Calculated properties

Compound; Symmetry; Functional; Total spin moment [μB/formula unit]
rhombohedral thallium scandium sulfide (TlScS2); R-3m; r2SCAN+rVV10; 0.00
Mn3FePd6; Cm; r²SCAN; 0.00
monoclinic Bi(TeO3)I; P2_1/c; r2SCAN+D4; 0.00
hexagonal RhCo6Pd intermetallic; P-6m2; r²SCAN; 12.32